Simulation summary

Calculations on AgRuTeO6 (P-31c) with r²SCAN yield a largest spin moment within a sphere of 1.43 μB.